Computed values

Ba<sub>2</sub>Al<sub>2</sub>Se<sub>5</sub> (P-3m1)
functional: optB88-vdW
lowest optical phonon at the zone centre (negative if imaginary): 45.53 cm⁻¹